Calculated properties

1. Cu2CdGeTe2Se2 (space group C2), electrons: HSE06 + SOC highest power factor normalised by the relaxation time at 300 K with a Seebeck coefficient of magnitude no less than 100 microvolts per K 1.9 ×10¹⁰ W/(m K² s)
2. ScWN3 (space group P21/m), Sc on W's site: r2SCAN with HSE06 band edges (remark: further charges may be stable) number of unpaired electrons per defect of charge +3 0.00, number of unpaired electrons per defect of charge +2 1, number of unpaired electrons per defect of charge -3 0.00